Simulation summary

Crystal; Space group; Case; Functional; Result
monoclinic La2Zn2Ga; C2/m; -; r²SCAN; "ħω_p 2.17 eV; rms band velocity at the Fermi level 2.87 ×10⁵ m/s; figure of merit ρ0λ 31.6 ×10⁻¹⁶ Ω m²; minimum plasma frequency 1.98 eV; largest principal plasma frequency 2.44 eV; best-axis ρλ 26.1 ×10⁻¹⁶ Ω m²"
monoclinic BaBi3; C2/m; -; r²SCAN+rVV10; "mean Bader charge on barium atoms 1.26 e; mean Bader charge on bismuth atoms -0.42 e"
monoclinic SnZrSi2O7; C2; -; HSE06; softest optical mode frequency at q = 0 (negative if unstable) 39.48 1/cm
monoclinic PbTi(PO4)2; C2/c; electron carriers; r²SCAN + spin-orbit coupling; "Seebeck coefficient (1e+18 cm⁻³ doping, 600 K) -778 μV/K; Seebeck coefficient (1e+19 cm⁻³ doping, 600 K) -580 μV/K; Seebeck coefficient (1e+20 cm⁻³ doping, 600 K) -381 μV/K; Seebeck coefficient (1e+21 cm⁻³ doping, 600 K) -181 μV/K"